Calculated properties

r²SCAN predicts that rhombohedral Na2Ca3Ta2O9 (space group R32) has an average partial charge on sodium by Bader partitioning of 0.89 e, an average partial charge on calcium by Bader partitioning of 1.58 e, an average partial charge on tantalum by Bader partitioning of 2.89 e and an average partial charge on oxygen by Bader partitioning of -1.37 e.

r²SCAN predicts that tetragonal LaTaNbRu2 (space group I-4m2) has an average partial charge on lanthanum by Bader partitioning of 1.43 e, an average partial charge on tantalum by Bader partitioning of 0.89 e, an average partial charge on niobium by Bader partitioning of 0.90 e and an average partial charge on ruthenium by Bader partitioning of -1.61 e.

r²SCAN predicts that rhombohedral CrTi3S6 (space group R-3) has an average partial charge on chromium by Bader partitioning of 1.30 e, an average partial charge on titanium by Bader partitioning of 1.75 e and an average partial charge on sulfur by Bader partitioning of -1.09 e.

r²SCAN gives trigonal CsCoIO6 (space group P312) an average partial charge on cesium by Bader partitioning of 0.93 e, an average partial charge on cobalt by Bader partitioning of 1.67 e, an average partial charge on iodine by Bader partitioning of 3.54 e and an average partial charge on oxygen by Bader partitioning of -1.02 e.

r2SCAN+rVV10 predicts that Ba4AuS3 (space group Pmmm) has an average partial charge on barium by Bader partitioning of 1.40 e, an average partial charge on gold by Bader partitioning of -1.19 e and an average partial charge on sulfur by Bader partitioning of -1.47 e.

r2SCAN+rVV10 predicts that triclinic AmS2I2 (space group P-1) has an average partial charge on americium by Bader partitioning of 1.69 e, an average partial charge on sulfur by Bader partitioning of -0.34 e and an average partial charge on iodine by Bader partitioning of -0.51 e.

r²SCAN gives rhombohedral Li12UN6 (space group R-3) an average partial charge on lithium by Bader partitioning of 0.85 e, an average partial charge on uranium by Bader partitioning of 2.37 e and an average partial charge on nitrogen by Bader partitioning of -2.10 e.

r²SCAN gives cubic NbAl12 (space group Im-3) an average partial charge on niobium by Bader partitioning of -1.29 e and an average partial charge on aluminum by Bader partitioning of 0.11 e.

r2SCAN+rVV10 gives monoclinic C12H12CaN2O8 (space group P21/c) an average partial charge on calcium by Bader partitioning of 1.68 e, an average partial charge on carbon by Bader partitioning of 0.44 e, an average partial charge on oxygen by Bader partitioning of -1.14 e, an average partial charge on nitrogen by Bader partitioning of -0.73 e and an average partial charge on hydrogen by Bader partitioning of 0.30 e.

r2SCAN+rVV10 gives Cs3SnTe3 (space group C2/c) an average partial charge on cesium by Bader partitioning of 0.77 e, an average partial charge on tin by Bader partitioning of 0.60 e and an average partial charge on tellurium by Bader partitioning of -0.97 e.

r²SCAN predicts that ScMn2 (space group Cmcm) has an average partial charge on scandium by Bader partitioning of 1.41 e and an average partial charge on manganese by Bader partitioning of -0.71 e.

r²SCAN gives orthorhombic Nb13Rh3 (space group Amm2) an average partial charge on niobium by Bader partitioning of 0.29 e and an average partial charge on rhodium by Bader partitioning of -1.27 e.